Simulation summary

Calculations on Hf4TiZn (P4/mmm) with DFT (r2SCAN) yield a formation energy of -0.05 eV per atom.
With hybrid DFT (HSE06), we obtain for Zn substituting for In (site 1 of 6) in In6AlP6As (R3m) (1 in 18) (remark: doubtful) a substitution energy of 0.94 eV.
Calculations on PdGeTe$_{4}$ (P2/m) with r²SCAN+rVV10 yield an elastic constant (C11) of 81.2 GPa, an elastic constant (C12) of 51.6 GPa, an elastic constant (C13) of 49.7 GPa, an elastic constant (C22) of 115 GPa, an elastic constant (C23) of 40.5 GPa and an elastic constant (C33) of 113 GPa.
With DFT (r2SCAN), we obtain for KRaBP$_{2}$O$_{8}$ (Cc) a field gradient Vzz (B) of -0.112 ×10²¹ V/m², a field gradient's asymmetry (B) of 0.74, a quadrupole coupling size (B) of 0.110 MHz and a highest NQR line (B) of 0.060 MHz.
Calculations on KRhVS$_{3}$ (P2$_{1}$/m) with r²SCAN shifted to the HSE06 gap yield a refractive index at long wavelengths of 3.32, an electronic permittivity of 11.1, a refractive index at 589 nm of 2.78, a birefringence at long wavelengths of 1.309, a birefringence at 589 nm of 1.061 and an onset of direct absorption at 1 per μm of 1.10 eV.
With DFT (r2SCAN), we obtain for a neutral Pt vacancy in SrCa2LaPt (P4/mmm) (Pt-rich) a unrelaxed formation energy of 2.80 eV and a change of net moment of 0.0 μB.
Calculations on TiRuAl (Amm2) (+3% uniaxial strain along [001]) with LDA+SOC yield a density of states within about 0.4 eV of the Fermi level of 1.022 states/eV per atom.
Calculations on ordered Mg$_{0.25}$Zn$_{0.75}$Te (P-4m2) with DFT-PBEsol yield an elastic Debye temperature of 209.3 K.
With DFT (r2SCAN), we obtain for Mn2Fe5AlB2 (P4/mbm) a states at the Fermi level of 0.18 per eV per atom.
Calculations on Sr$_{3}$La$_{2}$Pt$_{4}$Zn$_{2}$ (P-3m1) with r²SCAN+rVV10 yield a states at the Fermi level of 0.46 per eV per atom.
Calculations on ordered CuAlS$_{1.5}$Te$_{0.5}$ (C2) (+0.75% biaxial strain in the (100) plane) with DFT (r2SCAN) yield a lowest optical phonon at the zone centre (negative if imaginary) of 72.07 cm⁻¹, a mean electronic relative permittivity of 6.732 and a long-wavelength refractive index (mean over directions) of 2.595.
With RPA@r²SCAN, we obtain for CrMoC (Ima2) an energy of mixing from Cr2C and Mo2C in the I4/mcm structure of 44.77 meV/atom.
Calculations on HgCdAsBr (Pmma) with r²SCAN and r²SCAN+rVV10 yield an electronic permittivity of 6.27, an ionic permittivity of 3.52, a refractive index of 2.50, a birefringence of 0.184, a reflectance below the gap of 0.184 and an electronic polarisability of 18.5 Å³ per formula unit.
With hybrid DFT (HSE06), we obtain for $\mathrm{O_{i}}$ in a-SiO$_{2}$ (mean over sites) (remark: this method failed its lab check; a learned potential made the glass; HSE06 spreads holes too much in silica) a transition level above valence band (+1/0) of 1.04 eV, a transition level below conduction band (+1/0) of 6.45 eV, a transition level above valence band (0/-1) of 4.18 eV, a transition level below conduction band (0/-1) of 3.31 eV, a transition level above valence band (-1/-2) of 4.56 eV and a transition level below conduction band (-1/-2) of 2.93 eV.
With DFT (r2SCAN), we obtain for SnB$_{2}$O$_{3}$F$_{2}$ (P31m) a field gradient Vzz (O) of -9.36 ×10²¹ V/m², a field gradient's asymmetry (O) of 0.70, a quadrupole coupling size (O) of 5.79 MHz, a highest NQR line (O) of 1.61 MHz, a field gradient Vzz (F) of 15.2 ×10²¹ V/m² and a field gradient's asymmetry (F) of 0.00.
With r²SCAN+rVV10 with HSE06 band edges, we obtain for R-3m B(01-12) on R-3c Al2O3(01-12) a valence offset (film less substrate) of 4.89 eV and a conduction offset (film less substrate) of -1.26 eV.
Calculations on ordered Mo$_{0.25}$W$_{0.75}$ (P2/m) with DFT (r2SCAN) yield an electron-phonon coupling constant λ of 0.289 and an electrons' mean free path at 300 K of 17.05 nm.
Calculations on CdZn4Te4S (Imm2) with r²SCAN and r²SCAN+rVV10 yield a largest Pockels coefficient of 4.10 pm/V, a largest n3r of 83.2 pm/V and a largest n3r over the permittivity along the field of 8.12 pm/V.
Calculations on InF (P4/nmm) with HSE06 with spin–orbit coupling yield a undoped Seebeck coefficient (300 K) of -8 μV/K, a undoped Seebeck coefficient (600 K) of -16 μV/K and a undoped Seebeck coefficient (900 K) of -23 μV/K.
With DFT (r2SCAN), we obtain for MoGa$_{5}$ (R-3c) a mean interband ε2 from 800 to 2500 nm of 30.
Calculations on elpasolite Rb$_{2}$KCrF$_{6}$ with hybrid DFT (HSE06) yield a computed band gap of 6.02 eV.
With DFT (r2SCAN), we obtain for Y4CoAl (F-43m) (remark: metallic, and in good metals electrons carry most of the heat) a bulk over shear modulus of 2.12, a longitudinal sound speed of 4.38 km/s, a transverse sound speed of 2.36 km/s, a mean sound speed of 2.63 km/s, a Debye temperature of 269 K and a minimum lattice thermal conductivity of 0.59 W/(m K).
Calculations on La2RhPdAs2O2 (P-4m2) with DFT (r2SCAN) yield an absorption of a small sphere in water (400 to 700 nm) of 12 μm²/μm³ and an absorption of a small sphere in water (700 to 1350 nm) of 14 μm²/μm³.
Calculations on Ti4InSiC2 (P-6m2) with rSCAN (remark: doubtful: it includes the strain energy of another functional's geometry) yield a formation energy of -0.86 eV per atom.